CaAgGa2Al2 [P-3m1]; DFT (r2SCAN); permittivity at 633 nm (ε1): 2.2; permittivity at 633 nm (ε2): 29
RbCuS [P6_3/mmc]; hybrid DFT (HSE06); formation energy: -0.80 eV/atom
RuOs2Ir [Amm2]; DFT (r2SCAN); density: 20.10 g/cm³; cohesive energy: 7.45 eV/atom; states at Fermi level: 0.597 per eV per atom
K2PdSb2 [Cmcm], (130) surface; r2SCAN+rVV10; work function: 2.52 eV